DFT results

- Au$_{2}$NiSn [P4/mmm]: HSE cell volume V (4 atoms) 66.82 Å³
- La4RuAg3 [Pmm2]: SevenNet-l3i5 (machine-learned potential) cell volume V (Z = 1) 222.7 Å³
- Ti$_{2}$PtSe$_{6}$ [C2/m]: vdW-DF-C09 cell volume V (Z = 2) 396.5 Å³, volume per atom 22.03 Å³
- D023 HfAl3 [I4/mmm]: r²SCAN cell volume V (Z = 4) 269.6 Å³, volume per atom 16.85 Å³
- TiW$_{2}$Al$_{9}$ [Fmmm]: GGA-PBEsol cell volume V 719.5 Å³, number of formula units Z 4
- ScPdSn [P$\bar{6}$2m]: r²SCAN cell volume V 174.9 Å³, number of formula units Z 3
- Al$_{4}$SiC$_{4}$ [P6$_{3}$mc]: vdW-DF-cx cell volume V (Z = 2) 203.4 Å³
- K$_{2}$TlInCl$_{8}$ [I$\bar{4}$]: r²SCAN cell volume V (Z = 2) 731.6 Å³
- HfTi2Pd9 [P4/mmm]: r²SCAN cell volume V (12 atoms) 181.2 Å³
- Y3RuSn2 [Pnma]: r²SCAN cell volume V 626.6 Å³, number of atoms in the cell 24
- CsNaS$_{3}$ [Cmc2$_{1}$]: r2SCAN+rVV10 cell volume V (Z = 4) 595.6 Å³
- Zn$_{19}$SnTe$_{20}$ [I$\bar{4}$]: r2SCAN+rVV10 cell volume V 2310 Å³, number of formula units Z 2
- SrNb$_{2}$Cu$_{2}$ [I4/mmm]: HSE cell volume V 203.1 Å³, number of atoms in the cell 10
- TiSSe [I2$_{1}$2$_{1}$2$_{1}$]: GGA-PBEsol cell volume V 307.7 Å³, number of atoms in the cell 12
- Se3S [P1]: HSE06+D3 cell volume V (Z = 1) 123.1 Å³, volume per atom 30.77 Å³
- AgCuHfSe$_{3}$ [Cmcm]: PET-OMAD-S (machine-learned potential) cell volume V (Z = 4) 471.5 Å³
- Ra$_{2}$N [P6$_{3}$mc]: r2SCAN+rVV10 cell volume V (6 atoms) 228.5 Å³, volume per atom 38.09 Å³
- K$_{2}$TiWN$_{4}$ [I$\bar{4}$]: GGA-PBEsol cell volume V 274.5 Å³, number of atoms in the cell 16, volume per atom 17.16 Å³
- Na$_{4}$PtO$_{4}$ [I4/m]: GGA-PBE cell volume V 246.7 Å³, number of formula units Z 2, volume per atom 13.70 Å³
- LaPtInGa$_{2}$ [P4/nmm]: PET-MAD-S 1.6 (machine-learned potential) cell volume V (10 atoms) 215.2 Å³
- Ba2GeIr3O12 [R-3m]: r²SCAN cell volume V (hexagonal axes, Z = 3) 729.5 Å³
- Zr3SbO8 [P1]: r²SCAN cell volume V 292.8 Å³, number of formula units Z 2
- Rb$_{4}$CsH$_{5}$ [R$\bar{3}$m]: r²SCAN cell volume V (hexagonal axes, 30 atoms) 842.3 Å³, volume per atom 28.08 Å³
- aluminum nitride [F$\bar{4}$3m]: GGA-PBEsol cell volume V 83.89 Å³, number of formula units Z 4